At the r²SCAN level, Fr$_{2}$Li$_{2}$Hg$_{2}$TeSe$_{3}$ (C2, no. 5) (remark: doubtful) shows a static dielectric constant ε$_{0}$ of 13.5.
At the r2SCAN and r2SCAN+rVV10 level, SrLaAgSeS2 (Cmcm) shows a static dielectric constant ε$_{0}$ of 14.8.
At the r2SCANh level, defect stannite HgIn$_{2}$Te$_{4}$ shows a static dielectric constant ε$_{0}$ of 13.4. Experimentally, it has a static permittivity of 9.64 (defect stannite, single crystal, along c, 300 K, infrared reflectivity).
At the GGA-PBE level, c-indium oxide shows a static dielectric constant ε$_{0}$ of 12.0.
At the r2SCAN and r2SCAN+rVV10 level, Mg(NH3)2Br2 (Pnma) shows a static dielectric constant ε$_{0}$ of 5.4.
At the PBEsol+U level, Ruddlesden-Popper bilayer calcium ruthenate shows a static dielectric constant ε$_{0}$ of 19.7.
According to r²SCAN, LiMgAlH$_{6}$ (P321, no. 150) has a static dielectric constant ε$_{0}$ of 9.5.
According to r2SCAN and r2SCAN+rVV10, WSeS (P-3m1) has a static dielectric constant ε$_{0}$ of 11.3.
According to r2SCAN and r2SCAN+rVV10, SrH4P2O6 (P-1) has a static dielectric constant ε$_{0}$ of 5.3.
At the r²SCAN level, MgZnPdO$_{4}$ (Imma, no. 74) shows a static dielectric constant ε$_{0}$ of 10.7.
At the r2SCAN+U and HSE06 level, RbMnO2 (P-1) shows a static dielectric constant ε$_{0}$ of 7.9.
According to r2SCAN+U and HSE06, NiTeO4 (P21/c) has a static dielectric constant ε$_{0}$ of 11.4.
According to r2SCAN+U and HSE06, CsCoF$_{3}$ (C2/m, no. 12) has a static dielectric constant ε$_{0}$ of 6.5.
According to r2SCAN and r2SCAN+rVV10, Ba$_{2}$Ca$_{2}$Bi$_{2}$S (I4/mmm, no. 139) has a static dielectric constant ε$_{0}$ of 23.8.
At the r²SCAN level, BaMo$_{2}$O$_{5}$(SeO$_{3}$)$_{2}$ (Cmc2$_{1}$, no. 36) shows a static dielectric constant ε$_{0}$ of 14.1.
According to GGA-PBEsol, LiScSe$_{2}$ (R$\bar{3}$m, no. 166) has a static dielectric constant ε$_{0}$ of 21.2.